Simulation summary

Ti3NbSiC2 [Cmcm] by r2SCAN+SOC -> unit cell volume (Z = 4) 361.2 Å³